First-principles data

With rigid-ion Morse (force field), we obtain for NiTiO3 (space group R32) (R32 order with 88% unlike pairs) (remark: not the ground state) a speed of sound (shear waves, polycrystal) of 4.395 km/s and an elastic-constant Debye temperature TD of 672.7 K.
Calculations on ordered Mg0.5Cd0.5HfBi (space group Cmcm) with PET-OMat-S (machine-learned potential) yield a speed of sound (shear waves, polycrystal) of 1.491 km/s and an elastic-constant Debye temperature TD of 170.1 K.
With PET-OMat-S (machine-learned potential), we obtain for intermetallic TaVNi6 (space group Cmmm) a speed of sound (shear waves, polycrystal) of 2.955 km/s and an elastic-constant Debye temperature TD of 432.8 K.
With PBEsol, we obtain for ordered Cd0.5Mg0.5S0.25Se0.75 (space group Amm2) a speed of sound (shear waves, polycrystal) of 1.906 km/s and an elastic-constant Debye temperature TD of 215.2 K.
With r2SCAN, we obtain for intermetallic NbMn8Fe3 (space group P3m1) (remark: doubtful: it relaxed to a cell whose proportions differ from the given one's by over 8%) a speed of sound (shear waves, polycrystal) of 3.330 km/s and an elastic-constant Debye temperature TD of 453.1 K.
With PET-OMAD-S (machine-learned potential), we obtain for Ba2Pt2SnSbGe4 (space group Amm2) a speed of sound (shear waves, polycrystal) of 1.968 km/s and an elastic-constant Debye temperature TD of 230.2 K.
Calculations on intermetallic LuSc3Ti2Co6 (space group Cm) with MACE-MPA-0 (machine-learned potential) yield a speed of sound (shear waves, polycrystal) of 2.680 km/s and an elastic-constant Debye temperature TD of 363.1 K.
With PBEsol, we obtain for ordered Mg0.5Cd0.25Zn0.25S (space group Cm) a speed of sound (shear waves, polycrystal) of 2.468 km/s and an elastic-constant Debye temperature TD of 294.1 K.
Calculations on Ga2ZnSTe3 (space group P1) with PBEsol yield a speed of sound (shear waves, polycrystal) of 2.038 km/s and an elastic-constant Debye temperature TD of 223.5 K.
Calculations on intermetallic Rh4Sn7Pb (space group P-43m) with HSE06 yield a speed of sound (shear waves, polycrystal) of 1.782 km/s and an elastic-constant Debye temperature TD of 215.7 K.
Calculations on AlB4P3As2 (space group R3m) with GFN1-xTB (tight binding) yield a speed of sound (shear waves, polycrystal) of 4.682 km/s and an elastic-constant Debye temperature TD of 639.4 K.
With PBEsol, we obtain for intermetallic FeAuBi3 (space group P2_1/m) a speed of sound (shear waves, polycrystal) of 1.321 km/s and an elastic-constant Debye temperature TD of 153.0 K.
Calculations on Ba8S7O (space group P-3m1) with SevenNet-l3i5 (machine-learned potential) yield a speed of sound (shear waves, polycrystal) of 2.009 km/s and an elastic-constant Debye temperature TD of 211.3 K.
With r2SCAN, we obtain for intermetallic Mn7Sn (space group I4/mmm) (remark: not the ground state; doubtful) a speed of sound (shear waves, polycrystal) of 2.632 km/s and an elastic-constant Debye temperature TD of 348.2 K.
Calculations on the strontium calcium zinc phosphide Sr2CaZn2P4 (space group C2/m) with MACE-MPA-0 (machine-learned potential) yield a speed of sound (shear waves, polycrystal) of 2.915 km/s and an elastic-constant Debye temperature TD of 342.8 K.
With SevenNet-0 (machine-learned potential), we obtain for ordered Pd2PtAl0.5In0.5 (space group I4/mmm) a speed of sound (shear waves, polycrystal) of 1.919 km/s and an elastic-constant Debye temperature TD of 256.9 K.
Calculations on SrCa3Se8 (space group P2) with PET-OMat-S (machine-learned potential) yield a speed of sound (shear waves, polycrystal) of 1.881 km/s and an elastic-constant Debye temperature TD of 207.6 K.
Calculations on Mn2Fe3Pt5 (space group P4/mmm) (on the lattice of Mn2Fe3Ni5) with PBEsol (remark: doubtful) yield a speed of sound (shear waves, polycrystal) of 3.817 km/s and an elastic-constant Debye temperature TD of 574.8 K.
With PET-OMat-S (machine-learned potential), we obtain for intermetallic Ta2NbAg6 (space group R-3m) a speed of sound (shear waves, polycrystal) of 2.098 km/s and an elastic-constant Debye temperature TD of 270.0 K.
With PET-OMat-S (machine-learned potential), we obtain for ordered Zn0.25Cd0.75SiAs2 (space group C2) a speed of sound (shear waves, polycrystal) of 2.607 km/s and an elastic-constant Debye temperature TD of 298.7 K.
With PBEsol, we obtain for GaAl4N5 (space group Immm) a speed of sound (shear waves, polycrystal) of 6.550 km/s and an elastic-constant Debye temperature TD of 1052 K.
Calculations on intermetallic IrMn (space group P4/mmm) with PBEsol yield a speed of sound (shear waves, polycrystal) of 3.462 km/s and an elastic-constant Debye temperature TD of 488.9 K.
Calculations on ordered Ba2Mg1.5Zn0.5Al (space group Cm) with PET-OMat-S (machine-learned potential) yield a speed of sound (shear waves, polycrystal) of 1.693 km/s and an elastic-constant Debye temperature TD of 172.8 K.
Calculations on ordered Cd0.4Hg0.4Zn0.2S0.2Te0.8 (space group Cm) with Stillinger-Weber (force field) yield a speed of sound (shear waves, polycrystal) of 1.661 km/s and an elastic-constant Debye temperature TD of 177.3 K.